Computed values

At the r²SCAN+rVV10 level, orthorhombic Pd7Se4 [No. 18] shows a modulus of rigidity of 30 GPa and an E-modulus of 85 GPa.

According to r²SCAN+rVV10, Fr2PaTe3 [C2/m] has a calculated bandgap energy of 0.92 eV.

At the r²SCAN+rVV10 level, beta′-arsenic tritelluride [No. 11] shows a modulus of rigidity of 20 GPa and an E-modulus of 48 GPa.

According to HSE06 hybrid DFT, orthorhombic zinc manganite [No. 70] has a largest absolute integrated magnetization in any Mn atomic sphere of 3.33 μB.